GdxCa1−xTiO3 (x = 0.75) (Pnma), randomly substituted solid solution / r²SCAN+U / average Gd–O nearest-neighbor distance 2.47 angstrom / average Ca–O nearest-neighbor distance 2.51 angstrom
AlSb1−xNx (x = 0.036) (F-43m), randomly substituted solid solution / r²SCAN+rVV10 / average Al–Sb nearest-neighbor distance 2.67 angstrom / average Al–N nearest-neighbor distance 2.02 angstrom
RuAl1−xGax (x = 0.767) (Pm-3m), randomly substituted solid solution / DFT-r2SCAN / average Ru–Al nearest-neighbor distance 2.60 angstrom / average Ru–Ga nearest-neighbor distance 2.59 angstrom
As2S1.875Se1.125 (P21/c), random alloy / r²SCAN+rVV10 / average As–S nearest-neighbor distance 2.28 angstrom / average As–Se nearest-neighbor distance 2.42 angstrom
Gd2Si0.5Ge0.5O5 (P2_1/c), randomly substituted solid solution / DFT-r2SCAN / average Si–O nearest-neighbor distance 1.64 angstrom / average Ge–O nearest-neighbor distance 1.75 angstrom
SrZrxRu1−xO3 (x = 0.25) (Pnma), randomly substituted solid solution / DFT-r2SCAN / average Zr–O nearest-neighbor distance 2.07 angstrom / average Ru–O nearest-neighbor distance 2.00 angstrom
ZrxY1−xN (x = 0.5) (Fm-3m), randomly substituted solid solution / DFT-r2SCAN / average Zr–N nearest-neighbor distance 2.33 angstrom / average Y–N nearest-neighbor distance 2.40 angstrom
AlN1−xSbx (x = 0.067) (P6_3mc), randomly substituted solid solution / DFT-r2SCAN / average Al–N nearest-neighbor distance 1.92 angstrom / average Al–Sb nearest-neighbor distance 2.42 angstrom
BaxRu1−xO (x = 0.938) (Fm-3m), randomly substituted solid solution / DFT-r2SCAN / average Ba–O nearest-neighbor distance 2.77 angstrom / average Ru–O nearest-neighbor distance 2.57 angstrom
W0.625Cr0.375Te2 (P63/mmc), random alloy / r²SCAN+rVV10 / average W–Te nearest-neighbor distance 2.73 angstrom / average Cr–Te nearest-neighbor distance 2.69 angstrom
Hf2Si0.75Ni0.25 (I4/mcm), randomly substituted solid solution / DFT-r2SCAN / average Hf–Si nearest-neighbor distance 2.78 angstrom / average Hf–Ni nearest-neighbor distance 2.77 angstrom / mean nearest-neighbour Si–Si distance 2.63 angstrom / average Si–Ni nearest-neighbor distance 2.57 angstrom / mean nearest-neighbour Ni–Ni distance 2.51 angstrom
Cu1.917Ag1.083AsS4 (Pmn2_1), randomly substituted solid solution / DFT-r2SCAN / average Cu–S nearest-neighbor distance 2.30 angstrom / average Ag–S nearest-neighbor distance 2.52 angstrom
BaZrxSn1−xO3 (x = 0.381) (Pm-3m), randomly substituted solid solution / DFT-r2SCAN / average Zr–O nearest-neighbor distance 2.09 angstrom / average Sn–O nearest-neighbor distance 2.07 angstrom
(CuxAu1−x)2O (x = 0.875) (Pn-3m), randomly substituted solid solution / DFT-r2SCAN / average Cu–O nearest-neighbor distance 1.84 angstrom / average Au–O nearest-neighbor distance 2.05 angstrom